DFT results

Formula, Space group, Method, Bulk modulus [GPa]
platinum copper antimonide (PtCuSb2), #164, PET-OMAD-S (machine-learned potential), 100